First-principles data

At the r2SCAN+rVV10 level, Sr2CaIn2Bi4 in C2/m shows a volume of the unit cell (18 atoms) of 591.3 Å³.
According to r2SCAN+U, BaMn(SO4)2 in P321, No. 150 has a volume of the unit cell (12 atoms) of 172.8 Å³ and a volume per atom of 14.40 Å³.
According to DFT-r2SCAN, Ti4RuAg intermetallic in P4/mmm, No. 123 has a volume of the unit cell of 97.26 Å³ and a number of atoms in the cell of 6.
According to MACE-MPA-0 (machine-learned potential), NaAgO (sodium silver oxide) in F-43m, No. 216 has a volume of the unit cell (Z = 4) of 188.6 Å³.
At the DFT-r2SCAN level, Ti4TaN6 (titanium tantalum nitride) in C2/m, No. 12 shows a volume of the unit cell of 226.2 Å³, a number of atoms in the cell of 22 and a volume per atom of 10.28 Å³.
At the PET-OMat-S (machine-learned potential) level, SnGe (tin germanide) in P21, No. 4 shows a volume of the unit cell (12 atoms) of 321.2 Å³.
According to r2SCAN+rVV10, HgZn4S5 (mercury zinc sulfide) in I-4, No. 82 has a volume of the unit cell of 408.2 Å³, a number of formula units Z of 2 and a volume per atom of 20.41 Å³.
At the r2SCAN+U level, PbNi3O6 (lead nickel oxide) in R3, No. 146 shows a volume of the unit cell (hexagonal axes) of 311.1 Å³ and a number of atoms in the cell of 30.
At the DFT-PBEsol level, CaTaNO2 in P4/mmm, No. 123 shows a volume of the unit cell (Z = 1) of 63.66 Å³.
According to PET-OMat-S+D3(BJ) (machine-learned potential), Cu2ZnI4 (copper zinc iodide) in P-42m, No. 111 has a volume of the unit cell (Z = 1) of 208.2 Å³.
At the DFT (LDA) level, Nb2MoNi in P4/mmm shows a volume of the unit cell (Z = 1) of 59.85 Å³.
At the DFT-PBE level, MgHg intermetallic in R-3m, No. 166 shows a volume of the unit cell (hexagonal axes) of 136.8 Å³ and a number of atoms in the cell of 6.
At the AM05 level, CaIr2As2 (calcium iridium arsenide) in I4/mmm, No. 139 shows a volume of the unit cell of 186.7 Å³, a number of atoms in the cell of 10 and a volume per atom of 18.67 Å³.
At the HISS level, BaCuGa intermetallic in P-6m2, No. 187 shows a volume of the unit cell (3 atoms) of 82.19 Å³.
According to MACE-MPA-0 (machine-learned potential), Nb3Ru4Cu intermetallic in I4/mmm, No. 139 has a volume of the unit cell of 245.9 Å³ and a number of atoms in the cell of 16.
According to PBEsol, at 300 K with vibrations, on the crystal relaxed again in that, AgAuTe4 in P2/c has a volume of the unit cell (Z = 2) of 325.9 Å³ and a volume per atom of 27.16 Å³.
At the MACE-MPA-0 (machine-learned potential) level, Hf2TaGe6 (hafnium tantalum germanide) in C222, No. 21 shows a volume of the unit cell of 309.1 Å³ and a number of formula units Z of 2.
At the DFT-r2SCAN level, zirconium orthogermanate in P4/mmm, No. 123 shows a volume of the unit cell (Z = 1) of 60.56 Å³.
At the DFT-r2SCAN level, Nd2Pd2O7 (neodymium palladium oxide) in Fd-3m, No. 227 shows a volume of the unit cell (Z = 8) of 1122 Å³.
According to DFT-PBE, Ta3Fe3C (tantalum iron carbide) in Fd-3m, No. 227 has a volume of the unit cell of 1476 Å³ and a number of atoms in the cell of 112.
At the DFT (LDA) level, SrMgCl4 (strontium magnesium chloride) in Cmmm, No. 65 shows a volume of the unit cell (Z = 2) of 310.7 Å³ and a volume per atom of 25.90 Å³.
At the r2SCAN+rVV10 level, HgTaSeS in P3m1, No. 156 shows a volume of the unit cell of 88.76 Å³ and a number of atoms in the cell of 4.
According to HSEsol, Ca2CuAu intermetallic in Cmmm, No. 65 has a volume of the unit cell (Z = 2) of 182.7 Å³ and a volume per atom of 22.84 Å³.
At the PET-OMat-S (machine-learned potential) level, SrLiIn2Sn in I4mm shows a volume of the unit cell (10 atoms) of 272.3 Å³ and a volume per atom of 27.23 Å³.
At the DFT-PBEsol level, Ta3Ir4Ag in P4/mmm shows a volume of the unit cell of 125.4 Å³, a number of atoms in the cell of 8 and a volume per atom of 15.67 Å³.
According to r2SCAN+rVV10, Ni5GeSn in P4/mmm, No. 123 has a volume of the unit cell of 89.82 Å³ and a number of formula units Z of 1.
According to DFT-PBEsol, Cs4TlBr5 (cesium thallium bromide) in I4, No. 79 has a volume of the unit cell (Z = 2) of 886.1 Å³.
According to DFT-r2SCAN, Zn5Se4S in R3m, No. 160 has a volume of the unit cell (hexagonal axes) of 662.4 Å³ and a number of atoms in the cell of 30.
According to DFT-PBEsol, LaAu2CdGa2 intermetallic in P-3m1, No. 164 has a volume of the unit cell (6 atoms) of 123.1 Å³.
At the DFT-PBEsol level, VAg2 intermetallic in Cmcm, No. 63 (remark: doubtful) shows a volume of the unit cell of 191.4 Å³, a number of formula units Z of 4 and a volume per atom of 15.95 Å³.
According to DFT-PBEsol, Al3PAs2 in P3m1 has a volume of the unit cell of 132.4 Å³ and a number of atoms in the cell of 6.
At the DFT-r2SCAN level, In2GaAl3P6 in C222 shows a volume of the unit cell (24 atoms) of 530.0 Å³.